* Hf2Cd in I4/mmm: PET-OMAD-S (machine-learned potential) lowest ω_opt(Γ) (< 0 if imaginary) 86.28 cm^-1, average linear thermal expansion coefficient at 300 K 24.99 ×10⁻⁶ K⁻¹, linear thermal expansion coefficient perpendicular to the c axis at 300 K 17.12 ×10⁻⁶ K⁻¹, linear thermal expansion coefficient parallel to the c axis at 300 K 40.73 ×10⁻⁶ K⁻¹, average Grüneisen parameter at 300 K 3.224, CP(T = 300 K) 78.51 J/(mol K)